| formula | space group | system | functional | vacuum work function [eV] |
|---|---|---|---|---|
| Sc2RhCuGa4 | Amm2 | (102) surface, ending in half a plane of Sc over Ga | r²SCAN | 4.14 |
| Ce2Ta2C3 | Cmmm | (201) surface | r²SCAN | 2.57 |
| Au2 Cu3 Pt2 (100) | P-1, triclinic | thickness t = 8.1 Å | PBEsol | 5.10 |
| Ge1 O2 V1 (10-11) | R-3m, rhombohedral | top layer Ge, then O | r²SCAN | 4.05 |
| L10 NiCu (001) | - | top layer Cu, then Ni | r²SCAN | 4.67 |
| Ca2 Ni1 Sn6 (011) | Amm2, orthorhombic | top layer Sn, then Sn and Ni | r²SCAN | 4.26 |
| Cu4 Pt3 (100) | C2/m, monoclinic | thickness t = 15.6 Å | MGGAC | 4.85 |
| Hf1 N4 Ti4 (110) | I4/m, tetragonal | top layer TiN, then TiN and TiN | r²SCAN | 2.71 |
| As2 Cu1 Tm1 (102) | P4/nmm, tetragonal | top layer CuAs, then Tm | r²SCAN | 4.07 |
| In1 La6 Zn1 (100) | I4/mmm, tetragonal | thickness t = 13.2 Å | r2SCAN+SOC | 2.98 |
| Nb2Ni3Si Laves phase (10-10) | - | thickness t = 8.3 Å | PBEsol | 4.26 |
| Al1 Ir2 O6 (11-1) | P21/c, monoclinic | - | r²SCAN | 6.57 |